Q: What does r²SCAN give for LuPd2Pb (P63/mmc)?
A: The magnetic moment is 0.0 μ_B/atom.

Q: What does GGA-PBE give for sodium hexafluoroantimonate(V) (R-3)?
A: The magnetic moment is 0.0 μ_B/atom.

Q: What does HSEsol give for Ca2AsCl (R-3m)?
A: The magnetic moment is 0.0 μ_B/atom.

Q: What does r²SCAN+rVV10 give for Cs2SF6 (P-3m1)?
A: The magnetic moment is 0.0 μ_B/atom.

Q: What does r²SCAN+rVV10 give for cesium auride (Pm-3m)?
A: The magnetic moment is 0.0 μ_B/atom.

Task: estimate the HSE result for InAlO2 (P213).
Answer: magnetic moment 0.0 μ_B/atom

Q: What does r²SCAN+U give for Sr2CrF6 (I4/mmm)?
A: The magnetic moment is 0.0 μ_B/atom.

Q: What does r²SCAN+U give for Ra3CoO5 (P63mc)?
A: The magnetic moment is 0.0 μ_B/atom.